compound; symmetry; functional; remark; result
BaW4O12; No. 191; r2SCAN; -; magnetic moment per formula unit 0.00 μB
Ni4Ag; No. 71; GAM; another spin order may be lower; net magnetic moment 2.55 μB/formula unit
SrCo4Si2P10; Pnnm; r2SCAN; -; total magnetic moment 0.00 μB per formula unit
GeOsS; P21/c; r2SCAN+rVV10; -; net moment 0.00 μB/formula unit
TaRu3Si2; No. 123; r2SCAN; -; total spin moment per formula unit 0.00 μB
VAsO2Cl; No. 11; r2SCAN+U; -; total magnetic moment per formula unit 0.00 μB
SrMnWO6; P312; ωB97X; -; magnetic moment 3.00 μB/formula unit
NiCuAu6In; No. 1; r2SCAN; -; net magnetic moment per formula unit 0.00 μB